Calculated properties

Task: estimate the EAM (force field) result for L12 TiPd3 in Pm-3m.
Answer: cell volume (4 atoms) 62.91 Å³

Task: estimate the r²SCAN+rVV10 result for LuSBr in Pmmn.
Answer: cell volume (6 atoms) 165.1 Å³

Q: What does PET-OMat-S (machine-learned potential) give for CaSi6 in Cmcm?
A: The cell volume is 523.2 Å³, the number of atoms in the cell is 28 and the volume per atom is 18.69 Å³.

Q: What does DFT-r2SCAN give for Pa2CoP2 in P63/mmc?
A: The cell volume (10 atoms) is 186.1 Å³ and the volume per atom is 18.61 Å³.